{"formula": "Ga2TeSe2 (1 1 0) surface", "sg": "I41md", "xc": "DFT-r2SCAN", "remark": "on (110), C next to Ga, H to Ga and Se", "activation barrier E_a for CH4(ads) dissociation calculated with the r2SCAN functional [eV]": 1.58, "activation barrier E_a for dissociative adsorption of CH4(g) calculated with the r2SCAN functional [eV]": 1.5, "transition-state energy E_TS for dissociative adsorption of CH4 (r²SCAN) [eV]": 1.50}